formula & symmetry & theory & Fermi-level density of states g(E$_F$) in the presence of SOC [per eV per atom] \\
\hline
Ag$_2$TaBr$_8$ & #10 & r²SCAN+rVV10 & 0.14 \\